Calculated properties

According to r2SCAN, CsNaZn3O4 [Cm] has a unit cell volume (Z = 2) of 256.5 Å³.
At the PBEsol level, TaMoCo5Ru [P4/mmm] shows a unit cell volume of 94.64 Å³ and a number of atoms in the cell of 8.
At the LDA level, HgMoNi2 [P4/mmm] shows a unit cell volume of 52.70 Å³ and a number of formula units Z of 1.
According to PBE+D3(BJ), W2Se3Te [P-3m1] has a unit cell volume of 250.8 Å³ and a number of atoms in the cell of 12.
At the r2SCAN+rVV10 level, Cs2AcSe2 [R-3m] shows a unit cell volume (hexagonal axes, 15 atoms) of 729.9 Å³.
At the PBE+D3(BJ) level, B4N3P [Imm2] shows a unit cell volume of 168.6 Å³ and a number of atoms in the cell of 16.
According to r2SCAN, Ti3Mo3Te2Se5S5 [Cm] has a unit cell volume (Z = 2) of 805.7 Å³ and a volume per atom of 22.38 Å³.
At the rMS-RPBEl level, MgNbCuNi [F-43m] shows a unit cell volume (16 atoms) of 230.4 Å³.